Computed values

r²SCAN+U predicts that monoclinic MgNi4O8Zn in C2/m has a volume of the unit cell of 282.2 Å³ and a number of formula units Z of 2.

r²SCAN+rVV10 predicts that tetragonal GeIn2S in I-42d has a volume of the unit cell of 438.4 Å³ and a number of atoms in the cell of 16.

r2SCAN predicts that ScZr4N5 in C2/m has a volume of the unit cell (Z = 2) of 238.2 Å³.

r²SCAN+rVV10 gives monoclinic N4P2Pb in Cm a volume of the unit cell of 179.6 Å³, a number of formula units Z of 2 and a volume per atom of 12.83 Å³.

LAK gives tetragonal AuCaCuGe2 in I-4m2 a volume of the unit cell (Z = 2) of 196.7 Å³.

HSE12s gives HfZrPt12In2 in I4/mmm a volume of the unit cell (32 atoms) of 511.8 Å³.

r2SCAN gives Y4Pt3Si in Pmm2 a volume of the unit cell (Z = 1) of 178.4 Å³ and a volume per atom of 22.30 Å³.

PBEsol gives rhombohedral AuF6Lu in R-3 (remark: doubtful) a volume of the unit cell (hexagonal axes, Z = 3) of 427.8 Å³.

PET-OMAD-S (machine-learned potential) gives trigonal Al4AsGa2P5 in P3m1 a volume of the unit cell (12 atoms) of 248.9 Å³.

LDA gives trigonal Hg6S2Se3Te in P3m1 a volume of the unit cell of 331.0 Å³, a number of formula units Z of 1 and a volume per atom of 27.58 Å³.

LDA gives rhombohedral InSbSeTe2 in R3m a volume of the unit cell (hexagonal axes) of 429.4 Å³, a number of formula units Z of 3 and a volume per atom of 28.62 Å³.

PET-OMat-S (machine-learned potential) predicts that orthorhombic BaCaSr4 in Amm2 has a volume of the unit cell of 649.0 Å³ and a number of atoms in the cell of 12.

r2SCAN predicts that tetragonal Cu2O2S in I-4 has a volume of the unit cell (20 atoms) of 288.4 Å³ and a volume per atom of 14.42 Å³.

SevenNet-l3i5 (machine-learned potential) gives tetragonal Pd6SbSc in P4/mmm a volume of the unit cell (Z = 1) of 131.6 Å³ and a volume per atom of 16.46 Å³.

r2SCAN gives tetragonal GeH2O4Sr in I-42d a volume of the unit cell of 362.5 Å³ and a number of formula units Z of 4.

r2SCAN predicts that monoclinic CmVO4 in P21/c has a volume of the unit cell of 316.6 Å³ and a number of atoms in the cell of 24.

HSE06 gives BaSr3Ag4Sb4 in C2/m a volume of the unit cell of 709.0 Å³ and a number of formula units Z of 2.

EAM (force field) predicts that rhombohedral Fe7Zr6 in R-3m has a volume of the unit cell (hexagonal axes) of 586.4 Å³ and a number of formula units Z of 3.

LDA gives Pb3CdSTe3 in R3m a volume of the unit cell (hexagonal axes) of 687.2 Å³ and a number of formula units Z of 3.

PBEsol gives rhombohedral PbSSnTe in R3m a volume of the unit cell (hexagonal axes, 24 atoms) of 676.1 Å³.

PBEsol predicts that cubic CsPRb2 in Fm-3m has a volume of the unit cell (16 atoms) of 572.4 Å³.

r²SCAN+rVV10 gives tetragonal Co3Ti4W in P4/mmm a volume of the unit cell (8 atoms) of 108.5 Å³.

r2SCAN predicts that Mn2NiPtSb2 in R3m has a volume of the unit cell (hexagonal axes) of 333.4 Å³ and a number of atoms in the cell of 18.

r2SCAN gives K2GeBr4 in I4/mmm a volume of the unit cell (Z = 2) of 494.9 Å³.